[the study of a defect in DD-RSH-CAM (with r2SCAN's lattice and size correction)] TiSr₂GeO₆ (space group Fm3̄m), Sr-site Na (Na_Sr): DD-RSH-CAM donor ionization energy = 4.44 eV, defect acceptor level above the VBM (DD-RSH-CAM) = 1.18 eV, depth of the deepest CTL from the closest band edge (DD-RSH-CAM functional) = 1.18 eV